First-principles data

Within MACE-MPA-0 (machine-learned potential), LiTiNO in P6̄m2, hexagonal is found to have an enthalpy of formation of -2.00 eV per atom.
LuNpO₄ in P4/mmm, tetragonal was studied in r²SCAN shifted to the HSE06 gap, where its zero-frequency electronic refractive index equals 2.43, its high-frequency dielectric constant ε∞ equals 5.91, its n(589 nm) equals 2.64, its double refraction at long wavelengths equals 0.321, its 589 nm birefringence equals 0.519 and its direct-transition absorption onset at α = 1 × 10⁴ cm⁻¹ equals 2.85 eV.
La₃Pt₇Cu₂ in R3̄m, rhombohedral was studied in DFT (r2SCAN), where its electronic DOS at the Fermi energy equals 0.54 per eV per atom.
Mg₆RhZn in I4/mmm, tetragonal was studied in DFT (r2SCAN), where its orbital-resolved DOS at EF for Rh 4d (eV⁻¹ per Rh atom) equals 0.37 and its orbital-resolved DOS at EF for Zn 3d (eV⁻¹ per Zn atom) equals 0.004.
BaCdP2O7 in P-1 was studied in DFT (r2SCAN), where its incompressibility equals 73 GPa.
Within DFT (r2SCAN), amorphous silica with a Sc₃Ru metal gate (remark: a learned potential made the glass) is found to have an EWF of 3.370 eV, a work function of the separated electrode of 2.945 eV and a work of separation W_sep without relaxation of 3.827 J/m2.
amorphous Al88Ti12 oxide was studied in r²SCAN+rVV10 (remark: a learned potential made the glass), where its harmonic heat capacity at 500 K equals 0.980 J/(g K) and its harmonic heat capacity at 600 K equals 1.03 J/(g K).
Within r²SCAN+U, NaLi₂PuCl₈ in P1̄, triclinic is found to have an average Bader volume of Na of 9.8 Å³, an average Bader volume of Li of 3.8 Å³, an average Bader volume of Pu of 16.8 Å³ and an average Bader volume of Cl of 35.4 Å³.
In8Ga3Bi2 in C2/m was studied in DFT (r2SCAN), where its N(EF) including spin-orbit coupling equals 0.44 per eV per atom.
Within DFT (r2SCAN), SrBi₂Al₂O₇ in R32, rhombohedral (temp. 300 K) is found to have a cubic anharmonic force as a percentage of the harmonic force at classical thermal displacements of 16.
PrMn₇O₁₂ in R3̄, rhombohedral was studied in hybrid DFT (HSE06) (remark: 4f levels left out), where its computed band gap equals 0.00 eV.
Within DFT (r2SCAN), SrAuO₂ in C2/m, monoclinic (temp. 300 K) is found to have a lattice thermal conductivity of 6.2 W/m·K, a kL (no isotope scattering) of 6.2 W/m·K, a κph with boundary scattering for 100 nm grains of 4.2 W/m·K, a thermal diffusivity due to phonons of 2.8 mm²/s, an isochoric heat capacity per unit volume of 2.22 MJ/(m³ K) and a heat-capacity-weighted anharmonic linewidth (% of frequency) of 2.3.
RbCeNbO₅ in C2/c, monoclinic was studied in DFT (r2SCAN), where its atomic volume equals 18.4 Å3/atom.
Within DFT (r2SCAN), a (112̄0)-oriented Y₃PdPt₂In₃ surface in P6̄2m, hexagonal (terminated by a half-occupied layer of In over 2 In and, on the other side, terminated by a half-occupied layer of In over 2 Y) is found to have a mean specific surface energy of 1.38 J/m2 and a tensile surface stress averaged over both faces and all in-plane directions of 1.2 N/m.
Within DFT (r2SCAN), the (102) surface of PrPd2Si2 in I4/mmm is found to have a vacuum work function of 3.57 eV.
Electron self-trapping in MgB₇ in Imma, orthorhombic was studied in DFT (r2SCAN) (remark: no self-trapped carrier was found), where its EST equals 0.00 eV.
Within DFT (PBEsol), MgIn₂Se₃S in P1, triclinic is found to have a static k value of 9.8.
Within r²SCAN+rVV10, VO(PO₄) in P4/nmm, tetragonal is found to have a me* (∥ ab) of 2.0 m₀ and an electron m* (∥ c) of 6.2 m₀.
The (100) surface of Ti5AlSb2 in I4/mcm (ending in Ti over Sb) was studied in DFT (r2SCAN), where its vacuum work function equals 4.19 eV.
Within DFT (r2SCAN), Y2Pt4Al3Sn in P-4m2 is found to have a small-sphere absorption in water over the 400–700 nm range of 23 μm²/μm³ and a small-sphere absorption in water over the 700–1350 nm range of 5.5 μm²/μm³.
Within DFT (r2SCAN), BaSn₄Bi in Immm, orthorhombic is found to have a reflectivity for light of wavelength 450 nm of 71 %, a reflectivity for light of wavelength 550 nm of 69 %, a reflectivity for light of wavelength 633 nm of 69 % and a reflectivity for light of wavelength 650 nm of 69 %.
a (110)-oriented Pt₃Ge surface in C2/m, monoclinic (slab: large) was studied in RPBE, where its RPBE adsorption energy of O equals 1.65 eV, its E_ads of OH (RPBE) equals 0.50 eV and its RPBE-calculated ΔE_ads(O) − ΔE_ads(OH) equals 1.15 eV.
LaCuIn₄ in Cmcm, orthorhombic was studied in DFT (r2SCAN), where its elastic constant C44 equals 17.4 GPa, its elastic constant C55 equals 40.9 GPa and its elastic constant C66 equals 26.8 GPa.
Within hybrid DFT (HSE06), Tl3CmS3 in P21/m is found to have a computed band gap of 1.59 eV.